First-principles data

Compound & System & Theory & Remark & Association energy (Sn$_{Zn}$ (q = +2) + H$_{i}$ (q = +1) → (Sn$_{Zn}$–H$_{i}$) (q = +3), isolated defects minus complex) [eV] \\
\hline
wurtzite ZnO & defect pair of the H interstitial and substitutional Sn on the Zn site & HSE06 hybrid DFT & Sn_Zn–H_i(+3) is lower with its parts further apart & -1.01 \\